Calculations on tetragonal Sc₂Ni₆P₅ in I4/mmm with DFT-r2SCAN (remark: metallic, and in good metals electrons carry most of the heat) yield a bulk over shear modulus of 2.27, a longitudinal sound speed of 6.80 km/s, a transverse sound speed of 3.58 km/s, a mean sound speed of 4.01 km/s, a Debye temperature of 512 K and a minimum lattice thermal conductivity of 1.4 W/(m K).
With r2SCAN+rVV10, we obtain for monoclinic C₁₀H₆Br₆HgN₂ in C2/m a bulk over shear modulus of 2.58, a longitudinal sound speed of 2.48 km/s, a transverse sound speed of 1.26 km/s, a mean sound speed of 1.41 km/s, a Debye temperature of 166 K and a minimum lattice thermal conductivity of 0.44 W/(m K).
Calculations on Na5(CN2)3 in Im-3m with DFT-r2SCAN (remark: metallic, and in good metals electrons carry most of the heat) yield a bulk over shear modulus of 2.08, a longitudinal sound speed of 6.17 km/s, a transverse sound speed of 3.34 km/s, a mean sound speed of 3.73 km/s, a Debye temperature of 470 K and a minimum lattice thermal conductivity of 1.3 W/(m K).
Calculations on NaAsS2 in P21/c with DFT-r2SCAN yield a bulk over shear modulus of 2.00, a longitudinal sound speed of 3.36 km/s, a transverse sound speed of 1.84 km/s, a mean sound speed of 2.05 km/s, a Debye temperature of 213 K and a minimum lattice thermal conductivity of 0.48 W/(m K).